DFT results

Q: What does PBE+D3 give for Al₂SiO₅ (C2/c)?
A: The cell volume V (Z = 4) is 274.7 Å³.

Q: What does GFN1-xTB (tight binding) give for titanium diselenide (P4₂/nmc) (remark: doubtful)?
A: The volume of the unit cell is 117.0 Å³, the number of atoms in the cell is 6 and the volume per atom is 19.51 Å³.

Q: What does PET-OMat-S (machine-learned potential) give for AlMnNi₂C (P4/mmm)?
A: The cell volume is 53.32 Å³, the number of atoms in the cell is 5 and the volume per atom is 10.66 Å³.

Q: What does PBE give for Hf₉ReMn₃As (P6₃/mmc)?
A: The unit cell volume (Z = 2) is 529.8 Å³.

Task: estimate the r2SCAN+rVV10 result for PdIn₄Bi₃Sb (P-43m).
Answer: unit cell volume 297.3 Å³, number of formula units Z 1 and volume per atom 33.03 Å³

Task: estimate the PET-OMat-S (machine-learned potential) result for CdGePBi (I2₁2₁2₁).
Answer: unit cell volume (16 atoms) 465.0 Å³

Task: estimate the r2SCAN+rVV10 result for cesium antimony bromide (P-3m1).
Answer: unit-cell volume (Z = 1) 513.2 Å³

Task: estimate the r2SCAN result for Y₂MgSi₂ (P4/mbm).
Answer: volume of the conventional unit cell (10 atoms) 217.7 Å³ and volume per atom 21.77 Å³

Task: estimate the HISS result for HgZn₄Se₂Te₃ (R3m).
Answer: conventional cell volume (hexagonal axes) 819.6 Å³ and number of formula units Z 3

Task: estimate the r2SCAN result for Sn3Pb3O8 (Pm).
Answer: volume of the unit cell (14 atoms) 241.0 Å³

Task: estimate the PET-OMat-S (machine-learned potential) result for Mg₃Lu₄Co₂ (P2/m).
Answer: cell volume 203.7 Å³ and number of formula units Z 1

Q: What does MACE-MPA-0 (machine-learned potential) give for BiRuO3 (R3c)?
A: The volume of the conventional unit cell (hexagonal axes, 30 atoms) is 383.5 Å³.

Task: estimate the BLYP result for AuCd-type MoPt.
Answer: unit-cell volume 64.56 Å³ and number of formula units Z 2

Q: What does rVV10 give for 2H-WSe2 (P63/mmc)?
A: The cell volume V (6 atoms) is 128.0 Å³.

Q: What does r2SCAN+U give for Ba2ZrMoO6 (P42/mmc)?
A: The cell volume is 569.2 Å³, the number of formula units Z is 4 and the volume per atom is 14.23 Å³.

Q: What does LDA give for NaScSTe (R3m)?
A: The volume of the conventional unit cell (hexagonal axes) is 273.6 Å³, the number of atoms in the cell is 12 and the volume per atom is 22.80 Å³.